First-principles data

At the DFT (PBEsol) level, TiMnTe8 (space group P422) shows a cell volume (Z = 1) of 276.5 Å³.
According to hybrid DFT (HSE06), Ir4Ni2Pd3 (space group Immm) has a cell volume of 243.8 Å³ and a number of formula units Z of 2.
At the DFT-LDA level, PdTe2 (space group P-3m1) shows a cell volume (3 atoms) of 70.47 Å³ and a volume per atom of 23.49 Å³.
At the DFT (r2SCAN) level, PdNiGeSi (space group Pmc21) shows a cell volume (8 atoms) of 112.0 Å³.
According to DFT (r2SCAN), LiCuGe (space group P4/nmm) has a cell volume of 94.44 Å³ and a number of formula units Z of 2.
According to r2SCAN+U, Ba3Fe2GaO9 (space group P-3m1) has a cell volume of 186.4 Å³ and a number of formula units Z of 1.
At the vdW-DF-cx level, NiSi2 (space group Fm-3m) shows a cell volume of 161.0 Å³ and a number of formula units Z of 4.
According to DFT (PBEsol), RbKNaP (space group P63mc) has a cell volume of 251.3 Å³ and a number of formula units Z of 2.